DFT results

SnGeSeTe in P4mm by r2SCAN (remark: doubtful: the cell's symmetry or starting geometry may have kept it from a lower structure) => conventional cell volume 112.7 Å³, number of formula units Z 1
SnCu4 in R-3m, no. 166 by r2SCAN => unit cell volume (hexagonal axes, 15 atoms) 218.4 Å³
ZnHgCdTe3 in P3m1, no. 156 by PET-OMAD-S (machine-learned potential) => unit cell volume 193.5 Å³, number of atoms in the cell 6
HfCu4Ga in F-43m by HSE06 => unit cell volume 334.5 Å³, number of formula units Z 4, volume per atom 13.94 Å³
In4Pt16CeLa3 in P-43m, no. 215 by PBEsol => unit cell volume (24 atoms) 442.1 Å³, volume per atom 18.42 Å³
AlGa2P2As in P3m1, no. 156 by PBEsol => unit cell volume (6 atoms) 125.9 Å³
Cu2BiSbSe2S2 in Pmn2_1, no. 31 by r²SCAN+D4 => unit-cell volume 359.5 Å³, number of formula units Z 2, volume per atom 22.47 Å³
Ti2CaBaO6 in P4/mmm, no. 123 by rigid-ion Morse (force field) => conventional cell volume 121.1 Å³, number of formula units Z 1
SbAsTe3 in P-3m1 by optB86b-vdW => unit cell volume (Z = 2) 308.0 Å³
GaHg3Sr in I4mm, no. 107 by r2SCAN => cell volume 255.9 Å³, number of atoms in the cell 10, volume per atom 25.59 Å³
SeOI2 in Pmmn, no. 59 by LDA => unit cell volume (Z = 2) 217.8 Å³, volume per atom 27.23 Å³
MgZn3O4 in Cm by rigid-ion Morse (force field) => cell volume 187.8 Å³, number of formula units Z 2, volume per atom 11.73 Å³
TaAlO4 in I4_1/amd, no. 141 by r2SCAN => volume of the unit cell 253.7 Å³, number of formula units Z 4, volume per atom 10.57 Å³
RbCsBr2 in R-3m, no. 166 by r2SCAN => volume of the conventional unit cell (hexagonal axes) 541.3 Å³, number of formula units Z 3
B2 ZnAu in Pm-3m, no. 221 by PET-OMAD-S (machine-learned potential) => volume of the conventional unit cell (Z = 1) 30.53 Å³
NbIBr2Cl in Immm, no. 71 by r²SCAN+rVV10 => volume of the conventional unit cell (20 atoms) 604.2 Å³
CsPa3As4 in R-3m by PBE => cell volume V (hexagonal axes) 683.8 Å³, number of formula units Z 3
Rh2MgO6 in P-31m, no. 162 by MACE-MPA-0 (machine-learned potential) => volume of the conventional unit cell (9 atoms) 101.6 Å³
Ti3GeO8 in Amm2, no. 38 by r2SCAN => cell volume V 243.8 Å³, number of formula units Z 2
AlGa4Sb5 in I-4m2, no. 119 by r2SCAN => unit cell volume 579.4 Å³, number of atoms in the cell 20, volume per atom 28.97 Å³
Pd2MgTe6 in R-3, no. 148 by r²SCAN+rVV10 => cell volume V (hexagonal axes) 699.0 Å³, number of atoms in the cell 27
FePd in I41/amd by r2SCAN => volume of the conventional unit cell (Z = 4) 110.1 Å³
CaFe3Ti4O12 in Im-3 by r²SCAN+U => unit-cell volume 418.4 Å³, number of formula units Z 2, volume per atom 10.46 Å³
ZrHfPbBaO6 in Pmmm, no. 47 by SevenNet-l3i5 (machine-learned potential) => volume of the unit cell 149.0 Å³, number of atoms in the cell 10